r²SCAN+rVV10 predicts that CsCeCoS₃ in Cmcm has an energy above hull of 0.0 meV/atom, a cohesive energy of 4.82 eV/atom, a states at Fermi level of 0.36 per eV per atom, an unenhanced Sommerfeld coefficient of 5.10 mJ/(mol K²) and a density of 4.36 g/cm³.